Calculated properties

formula	symmetry	method	result
ordered Hf0.25Zr0.75B	Cm, #8	MACE-MPA-0 (machine-learned potential)	unit-cell volume (16 atoms) 212.7 Å³; volume per atom 13.29 Å³
AgAuSc	I4mm, #107	HSE06	conventional cell volume (Z = 2) 111.2 Å³